First-principles data

Hg2Zn2SSe3 [R3m] | r2SCAN+rVV10 | volume of the conventional unit cell (hexagonal axes, 24 atoms): 593.0 Å³
BaZnBiH [P3m1] | r²SCAN | volume of the conventional unit cell: 98.88 Å³ | number of formula units Z: 1
Se2S7 [P3_1] | r2SCAN+rVV10 | volume of the conventional unit cell (27 atoms): 743.6 Å³
Bi2Sn3Te6 [R-3m] | HSE06+D3 | volume of the conventional unit cell (hexagonal axes): 1030 Å³ | number of atoms in the cell: 33
Co2ZrGe [Fm-3m] | r²SCAN | volume of the conventional unit cell (16 atoms): 219.8 Å³
CdHgTe2 [R3m] | PET-OMat-S (machine-learned potential) | volume of the conventional unit cell (hexagonal axes): 440.4 Å³ | number of atoms in the cell: 12
Rb5Pd2Cl9 [C2/m] | r²SCAN | volume of the conventional unit cell (32 atoms): 950.7 Å³
TaSn2PtS8 [P3m1] | r2SCAN+rVV10 | volume of the conventional unit cell: 253.9 Å³ | number of formula units Z: 1
VIr3 [Pm-3m] | GGA-PBE | volume of the conventional unit cell: 56.36 Å³ | number of atoms in the cell: 4
AcCr3(BO3)4 [R32] | r2SCAN+U | volume of the conventional unit cell (hexagonal axes): 612.6 Å³ | number of formula units Z: 3
HfSe [P6_3/mmc] | GGA-PBE | volume of the conventional unit cell: 77.68 Å³ | number of atoms in the cell: 4
HfZrIn [P4/nmm] | GGA-PBEsol | volume of the conventional unit cell (6 atoms): 134.2 Å³
SiSb [P-6m2] | GGA-PBE | volume of the conventional unit cell (2 atoms): 44.08 Å³
Mg2Cd3HgTe6 [C2] | r²SCAN | volume of the conventional unit cell (24 atoms): 834.6 Å³ | volume per atom: 34.78 Å³
KBa2VO5 [I4/mcm] | r²SCAN | volume of the conventional unit cell (Z = 4): 633.2 Å³
gray tin (Sn) | PBEsol+D3(BJ) | volume of the conventional unit cell: 271.7 Å³ | number of atoms in the cell: 8